DFT results

Na2Sb2SeS3 in Pm by r2SCAN meta-GGA -> conventional cell volume (8 atoms) 190.3 Å³
K2CeP2O8 in I41/amd by r2SCAN+rVV10 -> cell volume V (52 atoms) 824.7 Å³
Pt3Si in I4/mcm by HISS -> unit cell volume (16 atoms) 231.0 Å³, volume per atom 14.44 Å³
half-Heusler AgMgSb by r2SCAN meta-GGA -> cell volume (12 atoms) 294.8 Å³
ReHfS2Se2 in P3m1 by PBE+D3(BJ) -> unit cell volume (Z = 1) 123.1 Å³
Cu2PF in P-1 by r2SCAN+rVV10 -> unit cell volume 1050 Å³, number of atoms in the cell 80, volume per atom 13.12 Å³
AlB2N3 in P3m1 by MACE-MPA-0 (machine-learned potential) -> cell volume V (Z = 1) 45.03 Å³
Sc5As3P in P4/nmm by r2SCAN meta-GGA -> unit cell volume 360.0 Å³, number of atoms in the cell 18, volume per atom 20.00 Å³
AuV5C2 in Immm by PET-MAD-S 1.6 (machine-learned potential) -> unit cell volume (Z = 2) 186.2 Å³
Ni2TiSi2 in Fmmm by HSE06 hybrid DFT -> cell volume V (Z = 4) 252.6 Å³
AgInTe2 in P-4m2 by r2SCAN meta-GGA -> unit cell volume (4 atoms) 136.1 Å³
BiAl2Ti8Sb in P-1 by PET-OMAD-S (machine-learned potential) -> unit cell volume (Z = 1) 207.0 Å³
RuCo6 in C2/m by r2SCAN meta-GGA -> volume of the conventional unit cell 159.8 Å³, number of formula units Z 2
MoTi3Si4 in Pmmm by MACE-MPA-0 (machine-learned potential) -> cell volume 115.9 Å³, number of formula units Z 1, volume per atom 14.48 Å³
wurtzite-derived MgGeN2 by DFT (PBEsol) -> unit-cell volume (16 atoms) 188.3 Å³, volume per atom 11.77 Å³
PtFe3 in I4/mmm by r2SCAN meta-GGA -> unit cell volume (Z = 4) 210.2 Å³, volume per atom 13.14 Å³
AuLi2Cl3 in P-3m1 by DFT (PBEsol) -> unit-cell volume 107.1 Å³, number of formula units Z 1
BiCoMgK3O6 in C2 by SevenNet-l3i5 (machine-learned potential) -> unit cell volume (24 atoms) 342.9 Å³
GaAg2BSeS3 in P1 by HSE06 hybrid DFT -> conventional cell volume (8 atoms) 157.0 Å³, volume per atom 19.63 Å³
VSn in I4/mmm by DFT (PBEsol) -> volume of the conventional unit cell 148.9 Å³, number of atoms in the cell 8
Mg15Si in P-6m2 by r2SCAN meta-GGA -> unit cell volume 348.5 Å³, number of formula units Z 1
Ag9Pd4Sc11 in Cmmm by r2SCAN meta-GGA -> volume of the conventional unit cell (Z = 2) 924.0 Å³
NaSbTe2 in R-3m by r2SCAN+rVV10 -> unit cell volume (hexagonal axes, Z = 3) 372.0 Å³, volume per atom 31.00 Å³
MgZnHfTiN4 in P2/m by DFT (PBEsol) -> conventional cell volume 82.92 Å³, number of formula units Z 1
WC-type WN by r2SCAN meta-GGA -> unit-cell volume 20.36 Å³, number of formula units Z 1
Hf6Sb2As in P-62m by HISS+SOC -> volume of the conventional unit cell (9 atoms) 185.8 Å³
AlLa2CaO in P4/mmm by HSE06 hybrid DFT -> volume of the conventional unit cell 122.8 Å³, number of atoms in the cell 5, volume per atom 24.56 Å³
Pb4C3Ge in P3m1 by DFT-LDA -> cell volume V 163.6 Å³, number of formula units Z 1
Al2FeMg in Cmcm by r2SCAN meta-GGA -> volume of the conventional unit cell 258.4 Å³, number of atoms in the cell 16
Be2PoTe in P-4m2 by HSE06+D3 -> volume of the conventional unit cell 89.44 Å³, number of atoms in the cell 4
TiCaK2O4 in Pmm2 by DFT (PBEsol) -> conventional cell volume (8 atoms) 110.9 Å³
Bi4Sm5Te in I4/m by r2SCAN+rVV10 -> conventional cell volume 643.4 Å³, number of atoms in the cell 20